- Li3UO4 [I4/mmm]: PET-OMat-S (machine-learned potential) cell volume V (Z = 2) 170.5 Å³
- ZnPbMg2Te4 [R3m]: GGA-PBE cell volume V (hexagonal axes) 869.0 Å³, number of atoms in the cell 24
- NaTiSnP3O12 [R3c]: r²SCAN cell volume V (hexagonal axes) 1410 Å³, number of atoms in the cell 108
- Fe2Co [Fmmm]: MEAM (force field) cell volume V (Z = 4) 138.1 Å³
- YCaSi2 [Amm2]: GGA-PBEsol cell volume V (8 atoms) 174.4 Å³
- Ge3Si3N8 [Cc]: r²SCAN cell volume V 637.2 Å³, number of formula units Z 4
- BeInAl2AsSe4 [P1]: r²SCAN+rVV10 cell volume V (9 atoms) 212.0 Å³, volume per atom 23.56 Å³
- In2Cu3Ag3 [Pmm2]: PET-OMat-S (machine-learned potential) cell volume V (8 atoms) 133.4 Å³, volume per atom 16.68 Å³
- Ga3P2Sb [Cm]: GGA-PBEsol cell volume V (Z = 4) 545.0 Å³
- Cd7S2Se3Te2 [R3m]: Stillinger-Weber (force field) cell volume V (hexagonal axes) 1196 Å³, number of formula units Z 3
- Fe2CrAl [P4/mmm]: r²SCAN cell volume V 48.00 Å³, number of formula units Z 1
- Pa3P4 [I-43d]: r²SCAN cell volume V (Z = 4) 570.4 Å³
- rocksalt zirconium nitride [Fm-3m]: PET-OMAD-S (machine-learned potential) cell volume V 94.22 Å³, number of atoms in the cell 8
- Ga3PO7 [R3m]: r²SCAN+rVV10 cell volume V (hexagonal axes, 33 atoms) 361.8 Å³
- SnPb5Te6 [C2/m]: GGA-PBEsol cell volume V (24 atoms) 793.7 Å³, volume per atom 33.07 Å³
- AlGa2InSb4 [P-42m]: GGA-PBEsol cell volume V (8 atoms) 241.0 Å³
- Cd2PdMg6 [P-62m]: r²SCAN cell volume V 182.8 Å³, number of formula units Z 1
- Mo3Ti5 [P4/mmm]: HSE cell volume V (8 atoms) 130.6 Å³
- NiCo3B4 [Cm]: optPBE-vdW cell volume V 127.4 Å³, number of atoms in the cell 16
- LuZrFeGe2 [C2/m]: GGA-PBEsol cell volume V 342.8 Å³, number of formula units Z 4
- K2RbCsOI2 [I4mm]: SCAN+rVV10 cell volume V 527.2 Å³, number of atoms in the cell 14
- AuPd2Ta [Fmmm]: BEEF-vdW cell volume V (Z = 4) 262.8 Å³
- GaRuY5 [C2]: r²SCAN cell volume V 766.4 Å³, number of formula units Z 4
- MnCo3Ni4Si4 [P63/mmc]: r²SCAN cell volume V (24 atoms) 257.8 Å³